Computed values

compound & space group & case & theory & result \\
\hline
PtSn4 & Ccce & - & r²SCAN & electronic density of states at the Fermi level N(E_F) 0.29 per eV per atom \\
Li2SnSe3 (lithium tin selenide) & Cc & - & r2SCAN+rVV10 & electric field gradient (EFG) V_zz at tin nuclei -13.0 ×10²¹ V/m²; Sn quadrupolar asymmetry parameter η_Q 0.63 \\
intermetallic YFe2Al2 & I4/mmm & nonmagnetic calculation & AM05 & N(E) within ~0.4 eV of E_F 1.146 states/eV per atom \\
K2AuH3 (potassium gold hydride) & C2/c & - & r²SCAN & convex hull distance ΔE_hull 36 meV per atom; cohesive energy 2.29 eV atom⁻¹; density ρ 3.86 g cm⁻³; formation energy E_f calculated with spin–orbit coupling (SOC) -0.268 eV atom⁻¹ \\
Co2N (cobalt nitride) & Pnnm & +3.6% [001]/[100] shear strain & HSE & N(E) within ~0.2 eV of E_F 0.414 states/eV per atom; E_strain 4.597 meV per atom; shear stress 4.687 GPa \\
Ba6TeSe3S2 & C2/m & holes & HSE06+SOC & (S²σ/τ)_max at T = 300 K 4.8 ×10¹⁰ W/(m K² s); (S²σ/τ)_max at T = 600 K 10 ×10¹⁰ W/(m K² s); (S²σ/τ)_max at T = 900 K 17 ×10¹⁰ W/(m K² s) \\
intermetallic SmAuAl & Pnma & - & r²SCAN & ρ × λ (worst axis) 29.5 ×10⁻¹⁶ Ω m² \\
CaMg2As2 & P-3m1 & O on As's site & r2SCAN with HSE06 band edges & ZPL for capture of a valence-band hole (initial charge state 0) 1.44 eV; reorganization energy for hole capture by the q = 0 defect 0.42 eV; mean phonon energy of the q → q + 1 hole-capture transition with q = 0 38 meV; S (Huang–Rhys, lower bound) for h⁺ capture at q = 0 11.2; classical NMP hole-capture barrier (initial charge state 0) 0.60 eV; peak photon energy emitted if hole capture by the 0 charge state is radiative 1.01 eV \\